Ag2CdSiTe2Se2 (C2) by HSE06+SOC → ratio of electrical conductivity to relaxation time along the highest-conductivity axis at 600 K without doping 3.5e-05 ×10¹⁸ per Ω m s, ratio of electrical conductivity to relaxation time along the highest-conductivity axis at 900 K without doping 0.0035 ×10¹⁸ per Ω m s, undoped σ/τ along the second-best conducting axis at 600 K 3.4e-05 ×10¹⁸ per Ω m s, undoped σ/τ along the second-best conducting axis at 900 K 0.0034 ×10¹⁸ per Ω m s, electrical conductivity divided by relaxation time (undoped, third-best conducting axis, 600 K) 3e-05 ×10¹⁸ per Ω m s, electrical conductivity divided by relaxation time (undoped, third-best conducting axis, 900 K) 0.0030 ×10¹⁸ per Ω m s
orthorhombic trizirconium tetranitride by r2SCAN+SOC → conductivity-to-relaxation-time ratio (undoped, a direction, 900 K) 0.0013 ×10¹⁸ per Ω m s, σ_bb/τ at zero doping and T = 900 K 0.0023 ×10¹⁸ per Ω m s, intrinsic σ/τ along c at 900 K 0.00078 ×10¹⁸ per Ω m s
Ag2SnSe2S (Cmc21) by r2SCAN+SOC (remark: The undoped crystal's own electrons and holes change the coefficient by 10 μV/K or more up to 10¹⁸ per cm³ at 300 K, up to 10¹⁹ at 600 K and up to 10²⁰ at 900 K, and the second set's often at heavier doping and lower temperature too. Those values, of which some even have their sign reversed, hang on the gap, and on giving electrons and holes the same relaxation time. r2SCAN usually makes a gap too narrow. HSE06 gives these bands a gap of 0.80 eV) → 300 K conductivity-to-relaxation-time ratio (undoped) 0.017 ×10¹⁸ per Ω m s, 600 K conductivity-to-relaxation-time ratio (undoped) 0.42 ×10¹⁸ per Ω m s, 900 K conductivity-to-relaxation-time ratio (undoped) 1.4 ×10¹⁸ per Ω m s
monoclinic ruthenium tetraphosphide by HSE06+SOC → ratio of electrical conductivity to relaxation time along the highest-conductivity axis at 900 K without doping 0.0028 ×10¹⁸ per Ω m s, undoped σ/τ along the second-best conducting axis at 900 K 0.0025 ×10¹⁸ per Ω m s, electrical conductivity divided by relaxation time (undoped, third-best conducting axis, 900 K) 0.0015 ×10¹⁸ per Ω m s